Simulation summary

Ag$_6$CrO$_8$Si (#141), positive charge carriers (holes) | r²SCAN + spin-orbit coupling (remark: The undoped crystal's own electrons and holes change the coefficient by 10 μV/K or more up to 10²⁰ per cm³ at 300 K, up to 10²⁰ at 600 K and up to 10²¹ at 900 K, and the second set's often at heavier doping and lower temperature too. Those values, of which some even have their sign reversed, hang on the gap, and on giving electrons and holes the same relaxation time. r2SCAN can close a real gap. HSE06 gives these bands a gap of 0.68 eV) | absolute Seebeck coefficient S(T = 600 K) at doping level N = 1e+18 cm⁻³: -44 μV/K | absolute Seebeck coefficient S(T = 600 K) at doping level N = 1e+19 cm⁻³: -40 μV/K | absolute Seebeck coefficient S(T = 600 K) at doping level N = 1e+20 cm⁻³: -4 μV/K | absolute Seebeck coefficient S(T = 600 K) at doping level N = 1e+21 cm⁻³: 55 μV/K
Ni$_{2}$CuIn (Pmmn, #59) | r²SCAN | unscreened Drude plasma energy: 5.59 eV | smallest eigenvalue of the unscreened plasma frequency tensor: 4.90 eV | lowest plasmon energy: 12.79 eV | −ε′/ε″ (633 nm): 0.34 | solar absorptivity of the opaque material: 38 % | T$_{vis}$ of a 10 nm film: 30 %
SrHgAs$_{2}$O$_{7}$ (P$\bar{1}$, #2) | r²SCAN | C$_{24}$: 3.3 GPa | C$_{25}$: -5.0 GPa | C$_{26}$: -7.3 GPa | C$_{34}$: 7.3 GPa | C$_{35}$: -3.0 GPa | C$_{36}$: -0.5 GPa
Zr2CoAl3 (R-3m), (10-11) surface | r²SCAN | γ$_{surf}$: 1.84 J/m^2